Formula	Symmetry	Theory	Result
monoclinic KAuZrSe3	P21/m	r2SCAN+rVV10	field gradient Vzz (K) -0.81 ×10²¹ V/m²; field gradient's asymmetry (K) 0.25; quadrupole coupling size (K) 1.18 MHz; highest NQR line (K) 0.596 MHz; field gradient Vzz (Zr) -4.76 ×10²¹ V/m²; field gradient's asymmetry (Zr) 0.49
triclinic Li8NbO6	P-1	DFT (r2SCAN)	field gradient Vzz (Nb) 5.23 ×10²¹ V/m²; field gradient's asymmetry (Nb) 0.82; quadrupole coupling size (Nb) 40.5 MHz; highest NQR line (Nb) 6.36 MHz
anti-ThCr2Si2-type Er2BiO2	-	DFT (r2SCAN)	field gradient Vzz (Bi) -81.8 ×10²¹ V/m²; field gradient's asymmetry (Bi) 0.00; quadrupole coupling size (Bi) 835 MHz; highest NQR line (Bi) 139 MHz; field gradient Vzz (O) 1.07 ×10²¹ V/m²; field gradient's asymmetry (O) 0.00
orthorhombic Hf2AuC	Cmcm	DFT (r2SCAN)	field gradient Vzz (C) 0.51 ×10²¹ V/m²; field gradient's asymmetry (C) 0.26
orthorhombic MgCuIn2	Cmcm	DFT (r2SCAN)	field gradient Vzz (Mg) -1.19 ×10²¹ V/m²; field gradient's asymmetry (Mg) 0.94; quadrupole coupling size (Mg) 5.75 MHz; highest NQR line (Mg) 1.54 MHz; field gradient Vzz (Cu) -0.49 ×10²¹ V/m²; field gradient's asymmetry (Cu) 0.74
La3NbO4S3	Pna21	DFT (r2SCAN)	field gradient Vzz (Nb) 13.6 ×10²¹ V/m²; field gradient's asymmetry (Nb) 0.96; quadrupole coupling size (Nb) 105 MHz; highest NQR line (Nb) 16.2 MHz
orthorhombic CsRb2GaBi2	Ibam	r2SCAN+rVV10	field gradient Vzz (Bi) -57.7 ×10²¹ V/m²; field gradient's asymmetry (Bi) 0.43; quadrupole coupling size (Bi) 589 MHz; highest NQR line (Bi) 96.6 MHz
hexagonal Ti4AlSnN2	P-6m2	DFT (r2SCAN)	field gradient Vzz (Al) -4.24 ×10²¹ V/m²; field gradient's asymmetry (Al) 0.00; quadrupole coupling size (Al) 15.0 MHz; highest NQR line (Al) 4.51 MHz; field gradient Vzz (Sn) -25.8 ×10²¹ V/m²; field gradient's asymmetry (Sn) 0.00
monoclinic Rh7SnBi2Te2	C2/m	DFT (r2SCAN)	field gradient Vzz (Te) -4.35 ×10²¹ V/m²; field gradient's asymmetry (Te) 0.23